Calculated properties

| Formula | Space group | Case | Method | Remark | Surface energy [J/m^2] |
|---|---|---|---|---|---|
| Cs<sub>8</sub>O(N<sub>3</sub>)<sub>3</sub>(SeO<sub>4</sub>)F (010) surface | P1, no. 1 | - | r2SCAN+rVV10 | perhaps lowered by a distortion | 0.30 |
| InSnBi | I4mm | (100) surface, 9.0 Å film | HSEsol | doubtful: it includes the strain energy of another functional's geometry | 0.46 |
| Ti<sub>4</sub>AlC<sub>3</sub> (0001) surface | P6<sub>3</sub>/mmc, no. 194 | - | r²SCAN | - | 2.13 |
| MgPd<sub>8</sub> (100) surface | I4/mmm, no. 139 | 8.2 Å film | r²SCAN | - | 1.82 |
| PdPb2 | I4/mcm | (100) surface, 13.8 Å film | MACE-MPA-0 (machine-learned potential) | - | 0.50 |
| Y2AuP2O | C2/m | (110) surface, 11.5 Å film | PBEsol | - | 1.23 |
| CaNi<sub>2</sub>Ga<sub>2</sub> (100) surface | I4/mmm, no. 139 | 6.1 Å film | r²SCAN | - | 1.18 |
| RbAuSeS2 | C2/c | (100) surface, 12.1 Å film | LDA | doubtful: it includes the strain energy of another functional's geometry | 0.17 |
| CaSn(BO3)2 | R-3 | (0001) surface, ending in half a plane of Ca over BO3 | r²SCAN | - | 1.16 |
| MgHfPtZn | F-43m | (100) surface | r²SCAN | - | 1.17 |
| GdZnSi<sub>3</sub> (112) surface | I4mm, no. 107 | - | r2SCAN+rVV10 | - | 0.88 |
| La<sub>3</sub>Co<sub>2</sub>Ga<sub>3</sub> (100) surface | C2/m, no. 12 | no spin | PBEsol | - | 0.81 |